Formula; Space group; Theory; Remark; Refr. index; Δn
BaSm2Ti4O12; Pm; BLYP; of the electrons alone, at long wavelengths; 2.36; 0.111